DFT results

SiTe2O8 in P21; r2SCAN+rVV10; net moment 0.00 μB per formula unit
Re3MoC2 in P-6m2; r²SCAN; magnetic moment per formula unit 0.00 μB
Co4YB in P6/mmm; GGA-PBEsol; net moment 3.49 μB per formula unit
Ni4Be2BiTe in P4/nmm; r2SCAN+rVV10; total spin moment per formula unit 0.00 μB
Au3Pt4Cr in I4/mmm; r²SCAN (remark: another spin order may be lower); net magnetic moment per formula unit 3.52 μB
MoZrTi2Se6S2 in C2; HSE06 (remark: another spin order may be lower); net magnetic moment 2.06 μB/formula unit
beta-Ga2Se3 in Cc; r2SCAN+rVV10; total magnetic moment per formula unit 0.00 μB
GaNaK2P2 in Ibam; vdW-DF3-opt2; net magnetic moment 0.00 μB/formula unit
tetragonal Mn2Sb; rSCAN; total spin moment 0.00 μB per formula unit
HoBi2O4Cl in P4/mmm; Hartree-Fock (remark: other calculations of this phase find no net moment); magnetic moment 4.0 μB/formula unit
Ga4InIrNd in P4/mmm; mBEEF (remark: another spin order may be lower); total magnetic moment per formula unit 3.31 μB
ZnYCsF6 in Imma; r²SCAN; net moment per formula unit 0.00 μB
Ca6Zr7Tc(BO3)14 in R-3; r²SCAN (remark: the magnetic order is undecided); total magnetic moment per formula unit 5.00 μB
PuTlKBr6 in P-31c; r2SCAN+rVV10; net magnetic moment 4.00 μB per formula unit
SnNiCoLi in F-43m; r²SCAN; total magnetic moment 0.00 μB per formula unit
PbCoRhTi in F-43m; EV93 (remark: not the ground state); total spin moment per formula unit 2.00 μB
Co3Fe4Sc in P4/mmm; r²SCAN; magnetic moment 0.00 μB/formula unit
ReV2Br8 in P2; r2SCAN+U; total spin moment 0.00 μB per formula unit
Ge2Se3 in P2_1/c; r2SCAN+rVV10; net magnetic moment per formula unit 0.00 μB
OsK2H5Br in I4mm; RPBE (remark: not the ground state); total spin moment 2.00 μB/formula unit
Pt2NaSe3 in R-3m; r2SCAN+rVV10; total magnetic moment 0.00 μB per formula unit
WRu2O6 in P4_2/mnm; HSE06 (remark: the magnetic order is undecided); net magnetic moment per formula unit 0.00 μB
Cs2KSb2Br9 in P-3m1; r2SCAN+rVV10; total spin moment 0.00 μB/formula unit
TlMo3O8 in P-3m1; r²SCAN; total spin moment per formula unit 0.00 μB
VBa2O3 in C2/m; rMS-RPBEl; total magnetic moment 0.00 μB/formula unit
CoZr2Si in P2_1/m; r²SCAN; magnetic moment 0.00 μB per formula unit
CrLi2N2 in P2_1/c; r²SCAN; magnetic moment per formula unit 0.00 μB
Al2ZnIrBa in P4/mmm; r²SCAN; total spin moment per formula unit 0.47 μB
Ga2Ti6C in Fm-3m; GGA-PBEsol; magnetic moment 1.89 μB/formula unit
GaTe in R-3m; r2SCAN+rVV10; total magnetic moment 0.00 μB/formula unit
Th3N4 in R-3m; r2SCANh; magnetic moment 0.00 μB per formula unit
GdPdSb in F-43m; r2SCAN+SOC (remark: another spin order may be lower); net moment 6.98 μB per formula unit